When Cd2Mg2STe3 [P3m1] is calculated with r2SCAN+SOC, the volume of the conventional unit cell is 253.4 Å³ and the number of formula units Z is 1.
When cubic BaAl3O10B3 [P213, no. 198] is calculated with r²SCAN, the volume of the conventional unit cell (68 atoms) is 990.8 Å³ and the volume per atom is 14.57 Å³.
When monoclinic intermetallic Ca5Au4 [P21/c, no. 14] is calculated with r²SCAN, the volume of the conventional unit cell (Z = 2) is 471.4 Å³.
We ran r²SCAN on orthorhombic SrAl2O4 (strontium aluminate) [Pnma, no. 62] and found that its volume of the conventional unit cell (Z = 4) is 284.2 Å³.
We ran PET-OMat-S+D3(BJ) (machine-learned potential) on tetragonal strontium palladium chloride SrPdCl4 [I4/mcm, no. 140] and found that its volume of the conventional unit cell is 603.9 Å³ and its number of atoms in the cell is 24.
We ran PET-OMat-S (machine-learned potential) on Zr2GeSi2 [C2/c] and found that its volume of the conventional unit cell is 352.0 Å³ and its number of formula units Z is 4.
We ran r²SCAN on Na3O(NO2) [I4cm] and found that its volume of the conventional unit cell is 362.6 Å³, its number of formula units Z is 4 and its volume per atom is 12.95 Å³.
When orthorhombic RhGe (rhodium germanide) [Pnma, no. 62] is calculated with HSE, the volume of the conventional unit cell (8 atoms) is 120.1 Å³ and the volume per atom is 15.01 Å³.
We ran r2SCAN+rVV10 on SnPbCd2Br4I4 [P-1] and found that its volume of the conventional unit cell (Z = 1) is 425.0 Å³ and its volume per atom is 35.41 Å³.
We ran r²SCAN on monoclinic intermetallic Zr4Co4AlSn [C2/m, no. 12] and found that its volume of the conventional unit cell is 328.6 Å³, its number of formula units Z is 2 and its volume per atom is 16.43 Å³.
When rhombohedral vanadium tungsten tantalum carbide V2WTa2C5 [R-3m, no. 166] is calculated with GGA-PBE, the volume of the conventional unit cell (hexagonal axes) is 306.6 Å³ and the number of atoms in the cell is 30.
We ran GFN1-xTB (tight binding) on rhombohedral Al5In2P4As3 [R3m, no. 160] and found that its volume of the conventional unit cell (hexagonal axes, 42 atoms) is 958.6 Å³.
When stannite Cu2ZnGeSe4 [I-42m] is calculated with PBEsol0, the volume of the conventional unit cell is 340.1 Å³ and the number of formula units Z is 2.
When trigonal TeAsCl [P3m1, no. 156] is calculated with MACE-MPA-0+D3(BJ) (machine-learned potential), the volume of the conventional unit cell (Z = 1) is 85.37 Å³.
We ran r²SCAN on Fe2Ga3Al5 [P21] and found that its volume of the conventional unit cell is 1288 Å³ and its number of formula units Z is 8.
We ran vdW-DF-cx on hexagonal NbN (niobium mononitride) [P-62m, no. 189] and found that its volume of the conventional unit cell is 67.88 Å³ and its number of formula units Z is 3.
We ran HISS on orthorhombic ScLaSe2O2 [Aea2, no. 41] and found that its volume of the conventional unit cell is 446.0 Å³ and its number of atoms in the cell is 24.
When orthorhombic intermetallic YScPt [Pnma, no. 62] is calculated with r²SCAN, the volume of the conventional unit cell (12 atoms) is 270.1 Å³ and the volume per atom is 22.51 Å³.
We ran GGA-PBEsol on Ba2SeS [P4/mmm] and found that its volume of the conventional unit cell is 134.9 Å³ and its number of formula units Z is 1.
When tetragonal iridium beryllium silicide Ir4Be3Si [I4/mmm, no. 139] is calculated with r²SCAN, the volume of the conventional unit cell (Z = 2) is 180.8 Å³.
We ran PET-MAD-S 1.6+D3(BJ) (machine-learned potential) on monoclinic ordered In0.25Ga0.75N [Cm, no. 8] and found that its volume of the conventional unit cell is 391.7 Å³ and its number of atoms in the cell is 32.
When orthorhombic intermetallic Sr3Pd3Sn [Cmcm, no. 63] is calculated with r²SCAN, the volume of the conventional unit cell is 738.1 Å³, the number of formula units Z is 4 and the volume per atom is 26.36 Å³.
When orthorhombic intermetallic W2Nb [Cmmm, no. 65] is calculated with AM05, the volume of the conventional unit cell is 192.9 Å³ and the number of formula units Z is 4.
When trigonal PtLaSbO6 [P312, no. 149] is calculated with LDA, the volume of the conventional unit cell is 120.4 Å³ and the number of formula units Z is 1.
When K2ClBr [P4/mmm] is calculated with HSE, the volume of the conventional unit cell is 138.6 Å³, the number of formula units Z is 1 and the volume per atom is 34.65 Å³.
We ran r²SCAN on tetragonal iron aluminum silicide Fe5AlSi4 [P4/mmm, no. 123] and found that its volume of the conventional unit cell (10 atoms) is 103.4 Å³.
We ran PET-MAD-S 1.6+D3(BJ) (machine-learned potential) on trigonal AlPSiS [P3m1, no. 156] and found that its volume of the conventional unit cell is 83.87 Å³, its number of atoms in the cell is 4 and its volume per atom is 20.97 Å³.
We ran r²SCAN on cubic rubidium chloride RbCl3 [Pm-3n, no. 223] and found that its volume of the conventional unit cell is 201.1 Å³ and its number of formula units Z is 2.
We ran GGA-PBE on cubic ZnO (zinc(II) oxide) [F-43m, no. 216] and found that its volume of the conventional unit cell (Z = 4) is 99.19 Å³.
When rhombohedral AlMg15Te8Se8 [R3m, no. 160] is calculated with HSEsol, the volume of the conventional unit cell (hexagonal axes, Z = 6) is 5608 Å³.
We ran r2SCAN+rVV10 on LiScZr2Se6 [P-31m] and found that its volume of the conventional unit cell is 239.4 Å³, its number of atoms in the cell is 10 and its volume per atom is 23.94 Å³.
When tetragonal MoZr3CN3 [P4/mmm, no. 123] is calculated with MS-PBEl, the volume of the conventional unit cell is 94.05 Å³, the number of atoms in the cell is 8 and the volume per atom is 11.76 Å³.